First-principles data

Ba2GeTe4 [Ama2] by r2SCAN+rVV10 -> electron density of states mass 0.34 m_e, effective density of conduction states at 300 K 5e+18 per cm³, distance to the next conduction band 0.84 eV, hole mass 0.97 m_e, hole density of states mass 1.2 m_e, effective density of valence states at 300 K 3.5e+19 per cm³